DFT results

According to r2SCAN, SmCu4Ag (space group F-43m) has an interband ε2 (0.5 eV) of 166, an interband ε2 (0.75 eV) of 53, an interband ε2 (1 eV) of 29, an interband ε2 (1.25 eV) of 10, an interband ε2 (1.5 eV) of 7.8 and an interband ε2 (2 eV) of 20.
At the r2SCAN level, CsSn2(AsO4)3 (space group R-3c) shows an energy above hull of 0.0 meV/atom, a cohesive energy of 4.37 eV/atom, a density of 4.69 g/cm³ and a formation energy with spin-orbit coupling of -1.598 eV/atom.